Calculated properties

When BeCdSeTe (Pmm2) is calculated with r2SCAN+D3(BJ), the unit cell volume (4 atoms) is 99.96 Å³ and the volume per atom is 24.99 Å³.
We ran DFT (LDA) on cubic SrTiO<sub>3</sub> (Pm-3m) and found that its unit cell volume is 57.39 Å³ and its number of atoms in the cell is 5.
When Cu2PtSiSe4 (I-42m) is calculated with hybrid DFT (HSE06), the volume of the unit cell is 339.8 Å³ and the number of atoms in the cell is 16.
We ran DFT (LDA) on NaNCO (R3m) and found that its cell volume (hexagonal axes, 12 atoms) is 154.6 Å³.
When ordered Ga<sub>0.5</sub>Al<sub>1.5</sub>O<sub>3</sub> (Cm) is calculated with PET-MAD-S 1.6+D3(BJ) (machine-learned potential), the cell volume V (20 atoms) is 192.1 Å³.
We ran DFT (r2SCAN) on CoBe2Ge (Fm-3m) and found that its volume of the conventional unit cell is 157.8 Å³ and its number of atoms in the cell is 16.
When Bi2Te3 (R3m) is calculated with HSE06+D3, the conventional cell volume (hexagonal axes) is 525.9 Å³ and the number of atoms in the cell is 15.
We ran SevenNet-0 (machine-learned potential) on cristobalite-type GeO<sub>2</sub> (P4<sub>1</sub>2<sub>1</sub>2) and found that its conventional cell volume is 189.0 Å³ and its number of formula units Z is 4.
When ZrTaN3 (C2/m) is calculated with DFT (r2SCAN), the unit cell volume is 267.0 Å³ and the number of atoms in the cell is 20.
We ran PET-MAD-S 1.6 (machine-learned potential) on Cs4AuAgAs2 (C2/m) and found that its conventional cell volume is 587.9 Å³ and its number of atoms in the cell is 16.
We ran DFT-PBEsol on Al8Si (I4/mmm) and found that its unit cell volume (Z = 2) is 286.3 Å³.
We ran DFT-PBEsol on TaP (P-62m) and found that its unit cell volume is 105.1 Å³ and its number of atoms in the cell is 6.